Calculated properties

orthorhombic Ba2Sr3B3O9Cl (C222_1)
functional: r²SCAN
ρ: 4.40 g cm⁻³
E_hull (compound itself excluded from the hull): 14 meV atom⁻¹

rhombohedral SnLiF3 (R3m)
functional: r²SCAN
theoretical minimum vertical gap between the valence and conduction bands: 4.47 eV
theoretical Eg^SOC: 4.18 eV

cubic V23C6 (Fm-3m)
functional: r²SCAN
V phonon band center: 252 cm^-1
C phonon band center: 527 cm^-1

silicon-I, (F_i–Pt_Si) defect complex
functional: r²SCAN
binding energy (energy cost of separating the pair) for Pt_Si^0 + F_i^+ → (Pt_Si–F_i)^+: 0.74 eV
binding energy (energy cost of separating the pair) for Pt_Si^- + F_i^+ → (Pt_Si–F_i)^0: 0.92 eV
binding energy (energy cost of separating the pair) for Pt_Si^0 + F_i^- → (Pt_Si–F_i)^-: 0.86 eV

tetragonal Ga2Ti6N (I4/mmm)
functional: GGA-PBEsol
C33: 162.2 GPa
C44: 85.27 GPa
Poisson's ratio from the Hill-averaged bulk and shear moduli: 0.357
aggregate compressional wave velocity VP: 6.142 km s⁻¹
transverse sound velocity vt of the polycrystalline aggregate: 2.898 km s⁻¹
Debye characteristic temperature from elastic data: 398.6 K

tetragonal Al6Zn2La (P4/mmm)
functional: r²SCAN
Vzz at the La nucleus: 4.68 ×10²¹ V/m²
(Vxx − Vyy)/Vzz at the La site: 0.00
absolute value of the nuclear quadrupole coupling constant of lanthanum: 23.3 MHz
position of the highest-frequency peak in the lanthanum NQR spectrum: 4.99 MHz
Vzz at the Zn nucleus: -1.19 ×10²¹ V/m²
(Vxx − Vyy)/Vzz at the Zn site: 0.00

cubic ordered AlP0.875As0.125 (F-43m)
functional: GFN1-xTB (tight binding)
lowest optical phonon frequency at Γ (imaginary shown as negative): 78.38 cm^-1

orthorhombic BiSrO2I (Cmcm), 600 K
functional: r²SCAN
κL,a: 1.7 W m-1 K-1
κL along b: 0.54 W m-1 K-1
κL along c: 2.5 W m-1 K-1

CaAlTaO5 (C2/c), Ta vacancy, in the growth that favours it most
functional: r²SCAN with HSE06 band edges
charge-state +3 formation energy (EF at the VB maximum): 3.15 eV
charge-state +2 formation energy (EF at the VB maximum): 5.11 eV
charge-state 0 formation energy (EF at the VB maximum): 8.69 eV
charge-state -2 formation energy (EF at the VB maximum): 13.26 eV
charge-state -3 formation energy (EF at the VB maximum): 14.64 eV
charge-state -4 formation energy (EF at the VB maximum): 17.58 eV

monoclinic UCa2K3Te6 (C2/m), 300 K
functional: r²SCAN+rVV10
κ_lat: 1.9 W m-1 K-1
lattice thermal conductivity without isotope scattering: 1.9 W m-1 K-1
lattice thermal conductivity including grain-boundary scattering (100 nm grains): 1.4 W m-1 K-1
phononic thermal diffusivity: 1.7 mm²/s
volumetric specific heat at constant volume: 1.13 MJ/(m³ K)
anharmonic phonon linewidth as a percentage of phonon frequency (weighted by heat capacity): 1.7

tetragonal AuAg4Ca5 (P4/mmm)
functional: r²SCAN
bulk modulus B0: 43 GPa

orthorhombic Ta2Ag2SrO7 (Immm)
functional: r²SCAN
Vzz at the Ag nucleus: -2.37 ×10²¹ V/m²
(Vxx − Vyy)/Vzz at the Ag site: 0.97
Vzz at the Sr nucleus: -0.28 ×10²¹ V/m²
(Vxx − Vyy)/Vzz at the Sr site: 0.52
absolute value of the nuclear quadrupole coupling constant of strontium: 2.05 MHz
position of the highest-frequency peak in the strontium NQR spectrum: 0.335 MHz

cubic OsFr2Br6 (Fm-3m)
functional: r²SCAN+rVV10
Vzz at the Fr nucleus: -3.05 ×10²¹ V/m²
(Vxx − Vyy)/Vzz at the Fr site: 0.06
Vzz at the Br nucleus: 38.0 ×10²¹ V/m²
(Vxx − Vyy)/Vzz at the Br site: 0.20
absolute value of the nuclear quadrupole coupling constant of bromine: 284 MHz
position of the highest-frequency peak in the bromine NQR spectrum: 143 MHz

In0.25Ga0.75As0.8125P0.1875/Ga0.25In0.75P heterojunction grown on GaAs(001)
functional: HSE06 + spin-orbit coupling
conduction band lineup (second layer measured from the first layer): 0.078 eV
valence band lineup (first layer measured from the second layer): 0.371 eV
theoretical bandgap of the first layer: 1.166 eV
theoretical bandgap of the second layer: 1.615 eV

SrSc2O4 (Cmcm), electrons
functional: HSE06 + spin-orbit coupling
peak relaxation-time-normalized power factor at 300 K: 4.1 ×10¹⁰ W/(m K² s)
peak relaxation-time-normalized power factor at 600 K: 11 ×10¹⁰ W/(m K² s)
peak relaxation-time-normalized power factor at 900 K: 20 ×10¹⁰ W/(m K² s)

monoclinic WMoZrO8 (Cm), pressurized to 3 GPa
functional: GGA-PBEsol
hole effective mass (harmonic mean over directions): 1.859 m₀

Lu2W3O12 (Pbcn), interstitial N
functional: r²SCAN
change in total magnetization of the cell upon insertion of one N atom: 1 Bohr magnetons

Ba3MnGe2O8 (P-3m1), neutral O vacancy (2-fold site), 28-atom cell
functional: GGA-PBEsol
net spin magnetic moment per cell: 10 Bohr magnetons
maximum local spin moment: 4.057 Bohr magnetons

tetragonal CdAg2SiO4 (I-4)
functional: r²SCAN
theoretical minimum vertical gap between the valence and conduction bands: 1.02 eV

orthorhombic NiZr3O (Cmcm), uniaxial strain ε = -0.5% along [100]
functional: EV93
electronic density of states near the Fermi level (within about 0.2 eV): 0.704 states/eV per atom

NdVO4 (I41/amd)
functional: r²SCAN
mn* parallel to the (001) plane: 1.3 m₀
electron effective mass along the c axis: 0.96 m₀

trigonal BiPdBaO6 (P312)
functional: HSE
lowest optical phonon frequency at Γ (imaginary shown as negative): -676.0 cm^-1

tetragonal SnInAgSe4 (I-4)
functional: r²SCAN
powder SHG coefficient: 62.4 pm/V
max. d_SHG (all polarizations parallel): 85.3 pm/V
Miller's delta: 0.193 pm/V

cubic ordered Ga0.75Al0.25N (P-43m)
functional: r²SCAN
bulk modulus B0: 200 GPa

orthorhombic In2AlPd9 (Immm)
functional: r²SCAN
V/N: 15.5 Å³/atom

orthorhombic AlAg2BaSe4(001) surface (I222), 12.0 Å thick film
functional: r²SCAN+SOC
electronic density of states near the Fermi level (within about 0.2 eV): 0.336 states/eV per atom

CaMgLaGa (F-43m)
functional: PET-OMat-S (machine-learned potential)
lowest optical phonon frequency at Γ (imaginary shown as negative): 95.37 cm^-1

hexagonal Sn3CuTi5 (P6_3/mcm)
functional: r²SCAN
Vzz at the Cu nucleus: -1.13 ×10²¹ V/m²
(Vxx − Vyy)/Vzz at the Cu site: 0.00
absolute value of the nuclear quadrupole coupling constant of copper: 6.02 MHz
position of the highest-frequency peak in the copper NQR spectrum: 3.01 MHz
Vzz at the Sn nucleus: 8.51 ×10²¹ V/m²
(Vxx − Vyy)/Vzz at the Sn site: 0.85

rhombohedral ordered SnTe0.75S0.25 (R-3m)
functional: r²SCAN+rVV10
5s-projected local density of states at the Fermi level per eV per tin atom: 0.001
5p-projected local density of states at the Fermi level per eV per tin atom: 0.006
5s-projected local density of states at the Fermi level per eV per tellurium atom: 0.002
5p-projected local density of states at the Fermi level per eV per tellurium atom: 0.001
3p-projected local density of states at the Fermi level per eV per sulfur atom: 0.001

monoclinic Sc6N5 (C2/m)
functional: r²SCAN
E_form: -2.00 eV/atom

orthorhombic RhCoCa2N2 (Pmmm)
functional: r²SCAN
d(log moment)/d(log volume): 0.39
bulk modulus under hydrostatic loading: 97.7 GPa

Cs2TcI2Br4 (I4/mmm)
functional: r²SCAN+rVV10
Vzz at the Br nucleus: 31.6 ×10²¹ V/m²
(Vxx − Vyy)/Vzz at the Br site: 0.03
absolute value of the nuclear quadrupole coupling constant of bromine: 236 MHz
position of the highest-frequency peak in the bromine NQR spectrum: 118 MHz